monoclinic Mg3Pd2Zn4 [C2/m] was studied in DFT-r2SCAN, where its bulk modulus equals 80 GPa. Within r²SCAN+rVV10, gallium nitride (10-10) (P6_3mc) deposited on Zn2PN3 (100) (Cmc2_1) is found to have a work of separation of 1.46 J/m², a shortest distance across of 2.00 Å and an interface dipole of 0.239 eV. pyrochlore Pt2In2O7 was studied in DFT-HSE06, where its calculated band gap equals 3.82 eV. monoclinic Pd6CuSb2 [C2/m] was studied in DFT-r2SCAN, where its volume equals 15.9 Å³ per atom. Hole transport in trigonal CBTS [P3_121] was studied in HSE06 with spin–orbit coupling, where its Seebeck coefficient at 300 K (doping 1e+18 per cm³) equals 522 μV/K, its Seebeck coefficient at 300 K (doping 1e+19 per cm³) equals 327 μV/K, its Seebeck coefficient at 300 K (doping 1e+20 per cm³) equals 146 μV/K and its Seebeck coefficient at 300 K (doping 1e+21 per cm³) equals 50 μV/K. C15 SrPd2 was studied in DFT-r2SCAN, where its plasma energy equals 2.9 eV, its root mean square Fermi speed equals 0.47 ×10⁶ m/s, its coupling weighted logarithmic mean phonon energy equals 11 meV, its coupling weighted root mean square phonon energy equals 13 meV, its lambda times mean square phonon energy equals 23 meV² and its phonon energy below which half of lambda lies equals 13 meV. Within DFT-r2SCAN, L10 iron palladium (100) (terminated by Pd over Fe) is found to have a work function of 4.13 eV. hexagonal Mo2MnFe3 [P6_3/mmc] was studied in DFT-r2SCAN, where its unscreened plasma energy of free electrons equals 2.77 eV, its least unscreened plasma energy over polarisations equals 2.08 eV, its lowest plasmon equals 9.86 eV, its plasmonic quality −ε1/ε2 at 633 nm equals 0.06, its sunlight absorbed by an opaque piece equals 35 % and its daylight through a 10 nm film equals 14 %. Antisite O on the Sb sublattice (O_Sb) in hexagonal Sr3SbBO3 [P6_3/mmc] (in the growth limit that most favours this defect) was studied in r²SCAN with HSE06 band edges, where its formation energy with Fermi level in mid gap equals 2.69 eV. Within DFT-r2SCAN, monoclinic KCoIrS3 [P2_1/m] is found to have an energy above hull of 19 meV/atom, a cohesive energy of 4.33 eV/atom, a density of 5.27 g/cm³ and a formation energy with spin-orbit coupling of -0.738 eV/atom. Gd2H2Br3Cl [P3m1] was studied in DFT-HSE06, where its calculated least direct gap equals 4.77 eV. Sr2MgGe2O7 [P-421m] was studied in DFT-r2SCAN, where its strongest infrared line equals 736 cm-1, its strongest infrared line's intensity equals 930 km/mol, its total infrared intensity equals 5821 km/mol and its highest polar longitudinal frequency equals 869 cm-1. Within DFT-r2SCAN, monoclinic CsYMo2O8 [P2/c] is found to have a strongest infrared line of 763 cm-1, a strongest infrared line's intensity of 2378 km/mol, a total infrared intensity of 8564 km/mol and a highest polar longitudinal frequency of 966 cm-1. tetragonal Mg3Au4Ga [P4/mmm] was studied in DFT-r2SCAN, where its shear modulus equals 26.3 GPa, its Young's modulus equals 72.4 GPa, its Poisson ratio equals 0.38, its density equals 11.2 g/cm³, its hydrostatic bulk modulus equals 97.1 GPa and its universal anisotropy index equals 3.5. Within r²SCAN+rVV10 with HSE06 band edges, R-3 MgTiO3(10-14) on I-43d Bi4Si3O12(110) is found to have a valence offset (film less substrate) of -1.13 eV. Within DD-RSH-CAM, Al on Zr's site in CaZr2TeO8 [Cmmm] (remark: further charges may be stable) is found to have a transition level above valence band (+2/+1) of 0.57 eV, a transition level below conduction band (+2/+1) of 4.88 eV, a transition level above valence band (+1/-1) of 2.66 eV and a transition level below conduction band (+1/-1) of 2.80 eV. Within DFT-r2SCAN, Ag3AuSe3 [P-1] is found to have a nearest neighbours (Au–Se) of 2.44 Å and a nearest neighbours (Ag–Se) of 2.55 Å. Within DFT-r2SCAN, tetragonal AgScSiSe4 [I-4] is found to have a lowest optical phonon at the zone centre (negative if imaginary) of 42.73 cm⁻¹, a mean electronic relative permittivity of 6.612 and a long-wavelength refractive index (mean over directions) of 2.571. Within DFT-HSE06, Sn on the Si site (Sn_Si) in amorphous O0.6667Hf0.1667Si0.1667 (remark: this method missed its lab check; a learned potential made the glass; only 3 of 6 sites gave a value) is found to have a standard deviation over sites of the vertical level above valence band (charge 0 to -1) of 0.33 eV. CB electrons in hexagonal SnTa3S6 [P6_3/mcm] was studied in r²SCAN with spin–orbit coupling (remark: The undoped crystal's own electrons and holes change the coefficient by 10 μV/K or more up to 10²¹ per cm³ at 300 K, up to 10²¹ at 600 K and up to 10²¹ at 900 K, and the second set's often at heavier doping and lower temperature too. Those values, of which some even have their sign reversed, hang on the overlap, and on giving electrons and holes the same relaxation time. r2SCAN can close a real gap. HSE06 gives these bands no gap), where its Seebeck coefficient at 900 K (doping 1e+18 per cm³) equals 32 μV/K, its Seebeck coefficient at 900 K (doping 1e+19 per cm³) equals 32 μV/K, its Seebeck coefficient at 900 K (doping 1e+20 per cm³) equals 33 μV/K and its Seebeck coefficient at 900 K (doping 1e+21 per cm³) equals 40 μV/K. monoclinic Bi4Sb2S9 [C2/c] was studied in r²SCAN+rVV10, where its nearest neighbours (Sb–S) equals 2.51 Å and its nearest neighbours (Bi–S) equals 2.62 Å. Within HISS+SOC, Ag4LiI5 [R-3m] (on the lattice of Na4LiI5) is found to have a calculated smallest direct gap of 2.599 eV. Ac2AuAs2O [C2/m] was studied in DFT-r2SCAN, where its mean Bader basin volume (Ac) equals 24.0 Å³, its mean Bader basin volume (Au) equals 26.8 Å³, its mean Bader basin volume (As) equals 28.1 Å³ and its mean Bader basin volume (O) equals 15.3 Å³. Within r²SCAN shifted to the HSE06 gap, monoclinic Ag2CuAlO4 [P2/m] is found to have a refractive index at long wavelengths of 2.77, an electronic permittivity of 7.69, a refractive index at 589 nm of 3.86, a birefringence at long wavelengths of 0.322, a birefringence at 589 nm of 1.094 and an onset of direct absorption at 1 per μm of 1.98 eV. spinel ZnFe2O4 [Fd-3m] was studied in r²SCAN+U and HSE06, where its strongest infrared line equals 319 cm-1, its strongest infrared line's intensity equals 2711 km/mol, its total infrared intensity equals 5549 km/mol and its highest polar longitudinal frequency equals 641 cm-1. Within DFT-r2SCAN, orthorhombic Zn2GaTaN4 [Pmn2_1] (T = 300 K) is found to have a median free path (heat carriers) of 260 nm, a median speed (heat carriers) of 2.9 km/s and a median lifetime (heat carriers) of 77 ps. monoclinic C5H4O3 [P2_1/c] was studied in DFT-HSE06, where its calculated least direct gap equals 4.64 eV and its calculated band gap with spin-orbit coupling equals 4.58 eV. orthorhombic NiAl2S4 [Imma] was studied in DFT-r2SCAN, where its Curie Weiss temperature equals -192 K. Within r²SCAN+U, monoclinic KFe2(HSeO3)(SeO3)3 [P2] is found to have a magnetic moment of 0.00 μB per atom. monoclinic chromium antimony triselenide [P2_1/m] (T = 600 K) was studied in r²SCAN+rVV10, where its lattice thermal conductivity (a) equals 2.6 W/(m K), its lattice thermal conductivity (b) equals 4.1 W/(m K) and its lattice thermal conductivity (c) equals 0.56 W/(m K). AgPdCl6 [C2/c] was studied in DFT-HSE06, where its calculated band gap equals 1.27 eV. Within DFT-r2SCAN, Cs3RhF7 [P4/mbm] is found to have a nearest neighbours (Rh–F) of 1.90 Å and a nearest neighbours (Cs–F) of 2.96 Å.